Computed values

We ran r²SCAN+rVV10 on amorphous Ti₀.₃₈Zr₀.₂₈Y₀.₂₁Lu₀.₁₃O₁.₈₃ (remark: a learned potential made the glass) and found that its harmonic heat capacity at 100 K is 0.182 J g⁻¹ K⁻¹, its harmonic heat capacity at 150 K is 0.285 J g⁻¹ K⁻¹, its harmonic heat capacity at 200 K is 0.365 J g⁻¹ K⁻¹, its harmonic heat capacity at 250 K is 0.424 J g⁻¹ K⁻¹, its harmonic heat capacity at 300 K is 0.466 J g⁻¹ K⁻¹ and its harmonic heat capacity at 400 K is 0.520 J g⁻¹ K⁻¹.
When LiPSeS₂ in C2/m, monoclinic is calculated with DFT-r2SCAN, the energy above the convex hull is 33 meV/atom, the crystal binding energy relative to isolated atoms is 3.31 eV per atom and the ρ_calc is 2.73 g cm⁻³.
When LaTiF₇ in P2₁/c, monoclinic is calculated with DFT-r2SCAN, the Fröhlich coupling constant α for electrons is 21.9, the hole Fröhlich parameter α_h is 21.6 and the average longitudinal optical (LO) phonon energy is 54 meV.
We ran DFT-r2SCAN on BiCrS₂ in P2/c, monoclinic and found that its energy above the convex hull is 0.0 meV/atom, its crystal binding energy relative to isolated atoms is 3.68 eV per atom, its ρ_calc is 6.14 g cm⁻³ and its heat of formation with spin-orbit effects included is -0.742 eV per atom.
We ran MACE-MPA-0 (machine-learned potential) on Be₅MgS₄Te₂ in P3m1, trigonal and found that its atomic volume is 18.8 Å³ per atom.
When Ta2FePdSn2 in I-42d is calculated with DFT-HSE06, the calculated min. direct gap is 1.41 eV, the bandgap calculated with spin–orbit coupling (SOC) is 0.94 eV and the calculated smallest direct gap including spin–orbit coupling (SOC) is 1.33 eV.
When HfRuFeAl in F4̄3m, cubic is calculated with DFT-HSE06, the formation energy from the elements is -0.38 eV per atom.
When HoErO₂(CN₂) in P3m1, trigonal is calculated with DFT-r2SCAN, the hole eff. mass (ab plane) is 2.6 m_0 and the c-axis hole mass m_h,c is 3.6 m_0.
We ran DFT-r2SCAN on Zr₂MnRu₅B₂ in P4/mbm, tetragonal and found that its density of electronic states at ε_F is 0.50 per eV per atom.
We ran DFT-r2SCAN on V₃Ni₁₂Al in P6̄m2, hexagonal and found that its free-carrier plasma frequency is 1.99 eV, its rms band velocity at the Fermi level is 1.76 ×10⁵ m/s, its bulk resistivity × electron mean free path is 25.4 ×10⁻¹⁶ Ω m², its ħω_p,min is 1.66 eV, its maximum plasma frequency is 2.13 eV and its figure of merit ρλ along the optimal transport axis is 22.7 ×10⁻¹⁶ Ω m².
When Ni₄Cu in I4/m, tetragonal is calculated with DFT-r2SCAN, the incompressibility is 207 GPa.
When La₃FeC₄ in C2/m, monoclinic is calculated with DFT-r2SCAN, the principal component of the electric field gradient at the iron site is -14.1 ×10²¹ V/m² and the Fe quadrupolar asymmetry parameter η_Q is 0.24.
When Rh₂Pt₆Zn in P4₂/mnm, tetragonal is calculated with DFT-r2SCAN, the Im ε_inter at ħω = 0.5 eV is 170, the Im ε_inter at ħω = 0.75 eV is 88, the Im ε_inter at ħω = 1 eV is 60, the Im ε_inter at ħω = 1.25 eV is 38, the Im ε_inter at ħω = 1.5 eV is 30 and the Im ε_inter at ħω = 2 eV is 25.
We ran DFT-r2SCAN on Zr3Rh9Sn3Si2 in P-62m and found that its free-carrier plasma frequency is 3.60 eV, its rms band velocity at the Fermi level is 4.41 ×10⁵ m/s, its bulk resistivity × electron mean free path is 17.7 ×10⁻¹⁶ Ω m², its ħω_p,min is 1.79 eV, its maximum plasma frequency is 5.69 eV and its figure of merit ρλ along the optimal transport axis is 7.30 ×10⁻¹⁶ Ω m².
When MgPt₆Bi in P4/mmm, tetragonal is calculated with DFT-r2SCAN, the principal component of the electric field gradient at the magnesium site is -0.13 ×10²¹ V/m², the Mg quadrupolar asymmetry parameter η_Q is 0.00, the Mg quadrupolar coupling magnitude is 0.631 MHz, the highest Mg NQR frequency is 0.189 MHz, the principal component of the electric field gradient at the bismuth site is 11.6 ×10²¹ V/m² and the Bi quadrupolar asymmetry parameter η_Q is 0.00.
We ran DFT-r2SCAN on Sc₃Zr₃RuTe₂ in P6̄2m, hexagonal and found that its density of electronic states at ε_F is 0.89 per eV per atom.
When V₇Al in Cmmm, orthorhombic is calculated with DFT-HSE06, the calculated VBM–CBM gap is 0.00 eV.
We ran r²SCAN shifted to the HSE06 gap on Ba₂Mn₂OSe₂F₂ in I4/mmm, tetragonal and found that its refractive index perpendicular to the c axis at 589 nm is 2.25 and its refractive index n_c at 589 nm is 2.14.
We ran r²SCAN+rVV10 with HSE06 band edges on a native Ge interstitial (Geᵢ) in α-GeS (in the growth that favours it most) (remark: further charges may be stable) and found that its formation energy in the +4 charge state with the Fermi level at the valence band maximum is 1.21 eV, its formation energy in the +3 charge state with the Fermi level at the valence band maximum is 1.53 eV, its formation energy in the +2 charge state with the Fermi level at the valence band maximum is 1.20 eV, its formation energy in the +1 charge state with the Fermi level at the valence band maximum is 1.94 eV and its formation energy in the 0 charge state with the Fermi level at the valence band maximum is 2.57 eV.
We ran rVV10 on 1T-HfSe2 in P-3m1 (+1.6% uniaxial strain along [1-100]) and found that its min. optical phonon freq. at Γ (imag. as negative) is 81.28 cm⁻¹.
When amorphous Si₀.₆₁Y₀.₃₉OxNy (N/(N+O) = 0.2) is calculated with r²SCAN+rVV10 (remark: a learned potential made the glass; this method failed its lab check; its conductivities tend to be low), the Allen-Feldman thermal conductivity at 100 K is 0.405 W/(m K), the Allen-Feldman thermal conductivity at 150 K is 0.551 W/(m K), the Allen-Feldman thermal conductivity at 200 K is 0.652 W/(m K), the Allen-Feldman thermal conductivity at 250 K is 0.724 W/(m K), the Allen-Feldman thermal conductivity at 400 K is 0.850 W/(m K) and the Allen-Feldman thermal conductivity at 500 K is 0.894 W/(m K).
When Pb₂AlTaO₆ in Fm3̄m, cubic is calculated with DFT-PBEsol, the electron effective mass m* is 0.26 m_0.
We ran WC on Ca₂PbSe₃ in P3̄m1, trigonal and found that its directionally averaged hole effective mass (harmonic mean) is 0.320 m_0.
We ran WC on Zn₂InGa₃O₈ in R3̄m, rhombohedral and found that its electron effective mass m* is 0.22 m_0.